{"formula": "tetragonal LiZrPd", "sg": "P4/nmm", "xc": "r2SCAN", "unit cell volume (6 atoms) [Å³]": 105.2, "volume per atom [Å³]": 17.53}
{"formula": "CaCdSe2", "sg": "R-3m", "xc": "r2SCANh", "unit cell volume (hexagonal axes, 12 atoms) [Å³]": 293.6, "volume per atom [Å³]": 24.47}
{"formula": "Ta3TiW2C3", "sg": "P3m1", "xc": "optB86b-vdW", "unit cell volume (Z = 1) [Å³]": 118.8}
{"formula": "rhombohedral Mg2STe", "sg": "R3m", "xc": "revTPSS", "unit cell volume (hexagonal axes) [Å³]": 336.6, "number of formula units Z": 3}